Simulation summary

| Crystal | Space group | Functional | Result |
|---|---|---|---|
| Cu4HfS4 | I-42m, #121 | DFT (r2SCAN) | hafnium electric field gradient (Vzz) 3.17 ×10²¹ V/m²; asymmetry parameter of the electric field gradient at Hf 0.00; Hf quadrupolar coupling constant CQ (absolute value) 259 MHz; highest Hf NQR frequency 55.4 MHz; sulfur electric field gradient (Vzz) -2.32 ×10²¹ V/m²; asymmetry parameter of the electric field gradient at S 0.04 |
| Sc2NbMn5B2 | P4/mbm, #127 | DFT (r2SCAN) | scandium electric field gradient (Vzz) 0.14 ×10²¹ V/m²; asymmetry parameter of the electric field gradient at Sc 1; Sc quadrupolar coupling constant CQ (absolute value) 0.755 MHz; highest Sc NQR frequency 0.144 MHz; niobium electric field gradient (Vzz) -0.74 ×10²¹ V/m²; asymmetry parameter of the electric field gradient at Nb 0.00 |
| Ta2MoTe2S4 | P3m1, #156 | r2SCAN+rVV10 | molybdenum electric field gradient (Vzz) -4.32 ×10²¹ V/m²; asymmetry parameter of the electric field gradient at Mo 0.00; Mo quadrupolar coupling constant CQ (absolute value) 2.30 MHz; highest Mo NQR frequency 0.690 MHz |
| Nb5Ru6Sb | Immm, #71 | DFT (r2SCAN) | antimony electric field gradient (Vzz) -4.75 ×10²¹ V/m²; asymmetry parameter of the electric field gradient at Sb 0.04; Sb quadrupolar coupling constant CQ (absolute value) 62.4 MHz; highest Sb NQR frequency 18.7 MHz |
| MnCm6Si2S14 | P3 | DFT (r2SCAN) | manganese electric field gradient (Vzz) 0.028 ×10²¹ V/m²; asymmetry parameter of the electric field gradient at Mn 0.00; Mn quadrupolar coupling constant CQ (absolute value) 0.221 MHz; highest Mn NQR frequency 0.066 MHz |
| Ba2CaMgAl2F14 | C2/c, #15 | DFT (r2SCAN) | barium electric field gradient (Vzz) 4.72 ×10²¹ V/m²; asymmetry parameter of the electric field gradient at Ba 0.57; Ba quadrupolar coupling constant CQ (absolute value) 26.9 MHz; highest Ba NQR frequency 14.2 MHz; calcium electric field gradient (Vzz) -3.87 ×10²¹ V/m²; asymmetry parameter of the electric field gradient at Ca 0.49 |
| LaAlGeO5 | C2/c | DFT (r2SCAN) | lanthanum electric field gradient (Vzz) 23.9 ×10²¹ V/m²; asymmetry parameter of the electric field gradient at La 0.18; La quadrupolar coupling constant CQ (absolute value) 119 MHz; highest La NQR frequency 25.4 MHz; aluminum electric field gradient (Vzz) -4.76 ×10²¹ V/m²; asymmetry parameter of the electric field gradient at Al 0.46 |
| C17H11Cl2CuHgN5 | P-1, #2 | r2SCAN+rVV10 | copper electric field gradient (Vzz) -11.9 ×10²¹ V/m²; asymmetry parameter of the electric field gradient at Cu 0.41; Cu quadrupolar coupling constant CQ (absolute value) 63.4 MHz; highest Cu NQR frequency 32.6 MHz |
| LaAgPF | P4/nmm | DFT (r2SCAN) | lanthanum electric field gradient (Vzz) 6.86 ×10²¹ V/m²; asymmetry parameter of the electric field gradient at La 0.00; La quadrupolar coupling constant CQ (absolute value) 34.2 MHz; highest La NQR frequency 7.32 MHz; silver electric field gradient (Vzz) -0.75 ×10²¹ V/m²; asymmetry parameter of the electric field gradient at Ag 0.00 |
| CoZn | P4/nmm, #129 | DFT (r2SCAN) | cobalt electric field gradient (Vzz) 1.30 ×10²¹ V/m²; asymmetry parameter of the electric field gradient at Co 0.00; Co quadrupolar coupling constant CQ (absolute value) 13.2 MHz; highest Co NQR frequency 2.83 MHz; zinc electric field gradient (Vzz) 0.29 ×10²¹ V/m²; asymmetry parameter of the electric field gradient at Zn 0.00 |
| Ag3MnSc3S8 | R-3m | DFT (r2SCAN) | silver electric field gradient (Vzz) -3.04 ×10²¹ V/m²; asymmetry parameter of the electric field gradient at Ag 0.18; manganese electric field gradient (Vzz) -1.02 ×10²¹ V/m²; asymmetry parameter of the electric field gradient at Mn 0.00; Mn quadrupolar coupling constant CQ (absolute value) 8.12 MHz; highest Mn NQR frequency 2.44 MHz |
| La2Y3Se4 | Immm | r2SCAN+rVV10 | lanthanum electric field gradient (Vzz) -7.43 ×10²¹ V/m²; asymmetry parameter of the electric field gradient at La 0.22; La quadrupolar coupling constant CQ (absolute value) 37.0 MHz; highest La NQR frequency 7.90 MHz |